Simulation summary

Compound	Space group	Case	Method	Remark	Result
Ti₂TaBi	#123	-	r²SCAN	-	bulk modulus 131 GPa
ZrCu₄Zn₄	#139	-	r²SCAN	-	field gradient Vzz (Zr) -6.38 ×10²¹ V/m²; field gradient's asymmetry (Zr) 0.00; quadrupole coupling size (Zr) 27.2 MHz; highest NQR line (Zr) 8.15 MHz; field gradient Vzz (Cu) -2.13 ×10²¹ V/m²; field gradient's asymmetry (Cu) 0.49
LaYSi	#129	-	r²SCAN	-	electrons per atom (filled shells, Si 3p) 3.1; band centre from the Fermi level (filled shells, Si 3p) -2.02 eV
B2 MnPd	-	biaxial ε_∥ = -2%, (111) plane	r²SCAN	not the ground state	magnetic moment 2.28 μB/atom
LaAu2Cd2	I4/mmm	-	HSE06	-	bulk modulus 78 GPa
SrPtAl₂Si	#107	Pt_Al⁰ center, relative to the pure elements, supercell of 25 atoms	HSE06	doubtful: it includes the strain energy of another functional's geometry	formation energy -0.19 eV
NdDy₃S₆	#11	-	r²SCAN	4f levels left out	energy above hull 0.0 meV/atom; density 5.78 g/cm³
Zr2Cu2GeSiSb2	P-4m2	on the lattice of Zr2Cu2GeSiAs2	MN12-SX	-	calculated band gap 0.00 eV
GaGeSbSe4	R3m	on the lattice of ScGeSbSe4	r²SCAN	-	density of states within about 0.2 eV of the Fermi level 0.096 states/eV per atom
V₂TiSiC₄	#156	-	r²SCAN	-	formation energy -0.13 eV/atom
CuAl3Se5	P1	-	r²SCAN	signs depend on the cell's orientation	second-harmonic coefficient (d16) 8.59 pm/V; second-harmonic coefficient (d14) -7.27 pm/V; second-harmonic coefficient (d13) 6.74 pm/V; second-harmonic coefficient (d12) -6.43 pm/V; second-harmonic coefficient (d22) -5.31 pm/V; second-harmonic coefficient (d32) -4.44 pm/V
ZrNbMo	#107	-	r²SCAN	-	unscreened plasma energy of free electrons 5.13 eV; least unscreened plasma energy over polarisations 4.06 eV; lowest plasmon 10.28 eV; sunlight absorbed by an opaque piece 36 %; daylight through a 10 nm film 14 %; width of hyperbolic range 0.00 eV